Calculated properties

Crystal  Space group  Theory  Result
Sc4BiS3  I4/mmm  MACE-MPA-0 (machine-learned potential)  unit cell volume 325.3 Å³; number of formula units Z 2
As2MgO6  P42/mnm  r2SCAN+rVV10  unit cell volume 167.6 Å³; number of atoms in the cell 18; volume per atom 9.310 Å³